Simulation summary

With r²SCAN, we obtain for PbScS2 (space group R-3m) a unit cell volume (hexagonal axes, 12 atoms) of 276.0 Å³ and a volume per atom of 23.00 Å³.
With r2SCANh, we obtain for Ca₃Fe₂Si₃O₁₂ garnet a volume of the conventional unit cell of 1744 Å³ and a number of formula units Z of 8.
Calculations on Cs₂AgTlCl₂F₄ (space group I4/mmm) with r²SCAN yield a cell volume V of 469.0 Å³, a number of atoms in the cell of 20 and a volume per atom of 23.45 Å³.
With MACE-MPA-0 (machine-learned potential), we obtain for 6H hexagonal perovskite Ba₃SrTa₂O₉ a cell volume V of 511.1 Å³ and a number of formula units Z of 2.